Simulation summary

## SmCrS₃ [Pnma, No. 62]
hybrid DFT (HSE06) results
remark: 4f levels left out
calculated smallest valence-to-conduction band separation at the same k-point: 1.06 eV

## GdCoGa₂ [Cmmm, No. 65]
DFT (r2SCAN) results
saturation magnetization: 0.00 T
magnitude of the spin polarisation of the Fermi-level density of states: 0.0 %

## RbZn₄AsP₂ [P4/mmm, No. 123]
hybrid DFT (HSE06) results
volume: 21.8 A^3/atom

## PbSnSe₂ [R3̄m, No. 166]
DFT (PBEsol) results
elastic constant C44: 50.02 GPa
Poisson's ratio νH in the Hill approximation: 0.258
polycrystalline longitudinal elastic wave velocity vl: 3.631 km s⁻¹
polycrystalline transverse sound velocity: 2.074 km s⁻¹
Debye temperature derived from elastic moduli: 227.7 K

## CuNiBr₄ [P2₁, No. 4]
r²SCAN+U+rVV10 results
volume: 23.9 A^3/atom

## CaRuB [P4/nmm, No. 129]
isotropic Eliashberg theory in PBEsol results
superconducting transition temperature from isotropic Eliashberg theory: 0.0 K

## dolomite-type BaTi(BO₃)₂
DFT (PBE) results
mass per unit volume: 4.05 g cm⁻³
decomposition energy (negative if stable): -4 meV/atom
atomisation energy per atom: 6.65 eV per atom

## NaSn₂As₂ [R3̄m, No. 166]
r²SCAN+rVV10 results
mass per unit volume: 5.35 g cm⁻³
decomposition energy (negative if stable): -24 meV/atom
atomisation energy per atom: 3.16 eV per atom
density of states at the Fermi energy: 0.30 per eV per atom

## La₂Pt₃Pb₂Bi₂ [I4̄m2, No. 119]
r²SCAN+rVV10 results
calculated band gap Eg: 0.00 eV

## BaPdHg₂ [Cmcm, No. 63]
DFT (r2SCAN) results
mass per unit volume: 10.30 g cm⁻³
atomisation energy per atom: 2.35 eV per atom
density of states at the Fermi energy: 0.46 per eV per atom

## BaPr₂ZnS₅ [I4/mcm, No. 140]
Boltzmann equation in r²SCAN results
relative coherence contribution to the lattice thermal conductivity at 300 K (BTE, r2SCAN): 19 %
isotropic average of the lattice thermal conductivity tensor at 300 K (Boltzmann transport, r2SCAN meta-GGA): 1.38 W/m-K
lattice thermal conductivity anisotropy κ_max/κ_min at 300 K (r2SCAN): 1.0
lattice thermal conductivity along the least conductive direction at 300 K (r2SCAN): 1.35 W/m-K
mean fractional phonon linewidth ⟨Γ/ω⟩ at T = 300 K from r²SCAN: 3.7 %

## YGaN₂ [P4̄m2, No. 115]
DFT (PBEsol) results
static k value: 13.5